Simulation summary

Task: estimate the DFT-r2SCAN result for magnesium hafnium nitride (MgHf3N4) in Pm-3m ([001], [110] shear strain component = +2.4%).
Answer: wavenumber of the lowest-lying optical phonon at the Brillouin zone centre (negative if imaginary) 138.7 cm-1

Q: What does revTPSS give for ordered MgS0.5Se0.25Te0.25 in P-4m2?
A: The conduction-band effective mass is 0.26 mₑ.

Task: estimate the mBEEF result for lanthanum cobalt germanide (LaCo2Ge2) in I4/mmm.
Answer: DOS within ~0.2 eV of E_F 0.535 states/eV per atom

Task: estimate the DFT-r2SCAN result for dysprosium tin carbide (Dy3SnC) in Pm-3m.
Answer: L* (CIELAB colour) 74, a* 1, CIELAB yellow-blue coordinate b* 9 and metric chroma C*_ab 9

Q: What does DFT-PBEsol give for Al5N2AsSb2 in Cm (remark: without LO-TO splitting)?
A: The top zone-centre optical mode is 653 cm-1.

Task: estimate the linear response in r²SCAN result for iridium silicide (Ir5Si3) in R-3m.
Answer: dimensionless e-ph coupling constant 0.28

Task: estimate the DFT-r2SCAN result for Sc5Pd4Pt in P4/mmm.
Answer: real part ε_1 of the complex permittivity for 633 nm light -5.3 and imaginary permittivity ε″ at 633 nm 5.4

Q: What does r²SCAN+rVV10 give for PmCeO2I2 in P4mm?
A: The electron DOS mass m_de is 2.1 mₑ, the effective density of states in the conduction band at 300 K is 7.5e+19 cm⁻³, the spacing of the two lowest conduction bands in the spin channel of the CBM is 0.26 eV, the absolute energy difference between the majority- and minority-spin conduction band edges is 0.60 eV, the valence-band hole effective mass is 30 mₑ and the density of states effective mass of holes is 11 mₑ.

Task: estimate the r²SCAN+rVV10 result for a (010) slab of Hf7BiSi7BO32 in Pmm2 (remark: may be polar).
Answer: surface energy σ 1.3 J/m2

Q: What does DFT-r2SCAN give for VFeGaC in P-3m1?
A: The elastic stiffness constant C11 is 326 GPa, the elastic stiffness constant C12 is 93.1 GPa, the elastic stiffness constant C13 is 121 GPa, the elastic stiffness constant C33 is 321 GPa, the elastic stiffness constant C44 is 125 GPa and the elastic stiffness constant C14 is -6.0 GPa.

Q: What does DFT-r2SCAN give for Ba and Si on each other's sites in orthorhombic Ba2SiO4 in Pnma (charge: 0) (remark: ends as another defect, in which an exchanged atom lies far from the site that it was given)?
A: The swap energy ΔE_swap for two nearby atoms is 12.17 eV.

Task: estimate the DFT-PBEsol result for ordered Ga0.5Al0.5N in R-3m (at a pressure of 3 GPa).
Answer: wavenumber of the lowest-lying optical phonon at the Brillouin zone centre (negative if imaginary) 138.1 cm-1, direction-averaged lattice contribution to the thermal conductivity at 300 K 13.61 W/m·K, lattice thermal conductivity perpendicular to the c axis at 300 K 15.55 W/m·K, c-axis κ_lat at 300 K 9.735 W/m·K and direction-averaged lattice contribution to the thermal conductivity at 300 K with every element isotopically pure 13.70 W/m·K

Task: estimate the HISS result for a (111) slab of rubidium zirconium bromide (Rb2ZrBr6) in Fm-3m (film thickness 6.1 Å) (remark: doubtful: it includes the strain energy of another functional's geometry).
Answer: surface energy σ 0.0 J/m2

Task: estimate the DFT-r2SCAN result for uranium neptunium plutonium nitride (U3Np2PuN6) in C2/m.
Answer: U 6d PDOS at E_F (states/eV/U atom) 0.17, U 5f PDOS at E_F (states/eV/U atom) 0.98, Np 6d PDOS at E_F (states/eV/Np atom) 0.20, Np 5f PDOS at E_F (states/eV/Np atom) 0.69, Pu 6d PDOS at E_F (states/eV/Pu atom) 0.22 and Pu 5f PDOS at E_F (states/eV/Pu atom) 0.99

Task: estimate the r²SCAN-L result for VZnBi intermetallic in I4/mmm.
Answer: calculated E_gap 0.0 eV

Q: What does r²SCAN and r²SCAN+rVV10 give for In2Mg2Se4S in P-3m1?
A: The electronic contribution to the dielectric constant is 6.04, the phonon contribution to the static permittivity is 6.66, the index of refraction (n) is 2.46, the birefringence Δn is 0.066, the sub-bandgap reflectance is 0.178 and the high-frequency polarizability α_∞ is 33.4 Å³ per formula unit.